When Y3Mg4Ga2 (P-62m) is calculated with r2SCAN, the unit-cell volume (9 atoms) is 213.8 Å³ and the volume per atom is 23.76 Å³.
When GeSiCSn (Pmm2) is calculated with r2SCAN, the volume of the conventional unit cell is 71.82 Å³ and the number of atoms in the cell is 4.
We ran vdW-DF2 on H4MnNi (P4/mmm) and found that its volume of the unit cell (6 atoms) is 38.86 Å³.
When NaScF4 (Cc) is calculated with r2SCAN, the unit cell volume (Z = 4) is 289.7 Å³.
We ran PBEsol on Al2AsSb (R3m) and found that its volume of the unit cell (hexagonal axes) is 311.0 Å³ and its number of formula units Z is 3.
When CoFe2Pd (P4/mmm) is calculated with MACE-MPA-0 (machine-learned potential), the conventional cell volume (4 atoms) is 51.65 Å³.
When SnGeSb2Te5 (Cm) is calculated with PET-OMat-S (machine-learned potential), the cell volume (Z = 2) is 603.0 Å³.
We ran r2SCAN on Ga2LaPd (Cmmm) and found that its unit cell volume is 341.6 Å³ and its number of formula units Z is 4.